trigonal Ru3P2 [#164] by DFT-r2SCAN -> shear modulus G 96.7 GPa, elastic modulus 255 GPa, Poisson's ratio 0.32, theoretical density 8.81 g/cm³, bulk modulus under hydrostatic loading 233 GPa, elastic anisotropy index Aᵁ 1.7
Na2AgPdF6 [P1] by DFT-r2SCAN -> effective valence band density of states (300 K) 4e+19 cm^-3, energy separation to the next valence band of the same spin 1.09 eV, energy separation between the spin-up and spin-down valence-band maxima 0.62 eV
Gd2NH3 [I-42d] by DFT-r2SCAN -> formation energy from the elements -1.01 eV/atom
rhombohedral AuAlO2 [#166] by DFT-r2SCAN -> mean linear thermal expansion coefficient at 300 K within the full quasi-harmonic approximation (r2SCAN) 7.4 ppm/°C, fraction of the positive contribution to thermal expansion canceled by modes with negative Grüneisen parameters at 300 K (r2SCAN) 0.00 %, r2SCAN-calculated κph/CLTE at T = 300 K 5.39 MW/m
BaMnF4 [Cmc21], (100) surface, ending in half a plane of BaMnF4 over BaMnF4 by r2SCAN+U -> outward relaxation of surface Mn atoms relative to the slab center -0.12 angstrom, outward relaxation of surface Ba atoms relative to the slab center -0.14 angstrom
triclinic Ag5Al4 [#2] by DFT-r2SCAN -> formation energy from the elements -0.03 eV/atom
rhombohedral LiNpSeS [#160] by DFT-HSE06 -> theoretical band gap Eg 1.09 eV
tetragonal Ga4AsPSb2 [#82], uniaxial [100] strain of +1% by DFT-HSE06 -> lowest optical-branch frequency at the BZ center (negative for an imaginary mode) 72.10 1/cm